{"compound": "GaBP2", "space_group": "P3m1", "method": "DFT (PBEsol)", "average volume per atom [Å^3/atom]": 16}
{"compound": "InAl2As2Sb", "space_group": "P3m1, No. 156", "method": "DFT (PBEsol)", "calculated density [g/cm³]": 4.568, "avg. NN distance rNN [Å]": 2.512, "cell parameter a [Å]": 4.229, "length of lattice vector c [Å]": 10.34, "mean In-site bond distance (CN = 4) [Å]": 2.661}
{"compound": "CsMnCr(CN)6", "space_group": "F-43m", "method": "r2SCAN meta-GGA", "calculated density [g/cm³]": 2.09, "energy relative to competing phases [meV atom⁻¹]": 239, "cohesive energy [eV atom⁻¹]": 5.51}
{"compound": "Hg2Mo2O7", "space_group": "P-1, No. 2", "method": "HSE06 hybrid DFT", "computed smallest valence-to-conduction band separation at the same k-point [eV]": 3.29}
{"compound": "Cs2BaBiH", "space_group": "P4mm", "system": "element: Ba", "method": "PET-MAD, harmonic (on a structure that the potential relaxed and DFT didn't)", "frequency of the softest zone-centre optic mode with a machine-learning interatomic potential (negative when imaginary) [cm^-1]": 34, "highest Γ-point phonon frequency without LO-TO splitting (machine-learning potential) [cm^-1]": 846, "minimum phonon frequency over cell-doubling q-points with a machine-learned interatomic potential (negative values denote imaginary frequencies) [cm^-1]": -15, "largest imaginary phonon frequency from a machine-learning potential (given as negative, 0 if none) [cm^-1]": -15, "maximum phonon frequency (machine-learning potential) [cm^-1]": 899}
{"compound": "RbAgO", "space_group": "I4/mmm, No. 139", "method": "DD-r²SCANH with spin-orbit coupling", "computed band gap Eg [eV]": 4.0}
{"compound": "Na4CuNiS4", "space_group": "I222, No. 23", "method": "r2SCAN meta-GGA", "net spin moment [μB/atom]": 0.0}
{"compound": "Ca3FeAs3", "space_group": "Pnma, No. 62", "method": "r2SCAN meta-GGA", "maximum local magnetic moment [μB]": 3.32, "saturation magnetisation μ_0M_s [T]": 0.00, "energy of the lowest non-ferromagnetic order relative to the ferromagnetic state [meV per magnetic atom]": -272}
{"compound": "LaPdSb", "space_group": "P63/mmc, No. 194", "system": "NSP calculation", "method": "DFT (PBE)", "E_form [eV atom⁻¹]": -1.1}
{"compound": "LiCoO2", "space_group": "Pna21", "method": "r²SCAN+U", "calculated density [g/cm³]": 3.77, "experiment": "LiCoO2 (α-NaFeO2 type, R-3m): density 5.1 g/cm³ (theoretical (X-ray) density)"}
{"compound": "Sr2AlH4(BH4)2Cl", "space_group": "C2221, No. 20", "method": "r2SCAN meta-GGA", "net spin moment [μB/atom]": 0.0}
{"compound": "AgScP2S6", "space_group": "P-31c, No. 163", "method": "r²SCAN+D4", "static dielectric constant": 10}
{"compound": "Sr(OCN)2", "space_group": "Fdd2", "method": "DFT (PBE)", "calculated density [g/cm³]": 2.66, "energy relative to competing phases [meV atom⁻¹]": 106, "cohesive energy [eV atom⁻¹]": 6.02}
{"compound": "CoPS4", "space_group": "C2/m, No. 12", "method": "the Bethe-Salpeter equation (on r²SCAN's bands)", "S1 exciton binding energy (BSE) [eV]": 0.259, "E(S1) − E(T1) [meV]": 247.0}
{"compound": "Rb2Co3As2O9", "space_group": "C2, No. 5", "method": "r2SCAN meta-GGA", "average volume per atom [Å^3/atom]": 14}
{"compound": "ScPO4·2H2O", "space_group": "P21/c, No. 14", "method": "r2SCAN meta-GGA", "calculated density [g/cm³]": 2.35, "energy relative to competing phases [meV atom⁻¹]": 3, "cohesive energy [eV atom⁻¹]": 4.92, "experiment": "density 2.344 g/cm³ (kolbeckite, calculated from X-ray cell)"}
{"compound": "chromium dihydride", "space_group": "Fm-3m, No. 225", "system": "NSP calculation", "method": "DFT (PBE)", "calculated density [g/cm³]": 5.26, "cohesive energy [eV atom⁻¹]": 2.81, "N(EF) [per eV per atom]": 0.69}
{"compound": "rutile germanium dioxide", "system": "(100)-plane biaxial strain: +1.5%", "method": "DFT (PBE)", "computed band gap Eg [eV]": 1.4, "experiment": "unstrained GeO2 (rutile, P42/mnm): band gap 4.68 eV"}
{"compound": "galena (lead sulfide)", "system": "(111)-plane biaxial strain: +1.5%", "method": "r2SCAN meta-GGA", "cell parameter a [Å]": 6.004, "calculated density [g/cm³]": 7.347, "avg. NN distance rNN [Å]": 3.002, "shortest S–X distance (X in the first shell) [Å]": 3.002, "longest S–neighbour distance in the first coordination sphere [Å]": 3.002, "lattice strain perpendicular to the (111) planes [%]": -1.560, "experiment": "unstrained PbS (Fm-3m): density 7.5 g/cm³ (300 K); unstrained PbS (galena, Fm-3m): a = 5.936 Å"}
{"compound": "Ba2ZnAs2", "space_group": "Ibam, No. 72", "method": "an optimally tuned hybrid (PBE-based)", "optimally tuned short-range exact-exchange fraction [%]": 26.4, "spread of the Wannier function used for tuning [Å²]": 3.87}
{"compound": "K3AgGe4", "space_group": "Pmmn", "method": "HSE06 hybrid DFT", "computed band gap Eg [eV]": 1.3}
{"compound": "Cu2CoRhO4", "space_group": "C2/m, No. 12", "method": "DFT (PBEsol)", "average volume per atom [Å^3/atom]": 11}
{"compound": "Fr2SnBi2", "space_group": "Cccm, No. 66", "method": "r²SCAN+rVV10", "E_form [eV atom⁻¹]": -0.4}
{"compound": "YMgCuP2", "space_group": "P3m1, No. 156", "method": "r²SCAN+rVV10", "net spin moment [μB/atom]": 0.0}